## As₂AuCa₂ in C2/m
HSE06 results
computed band gap: 0.00 eV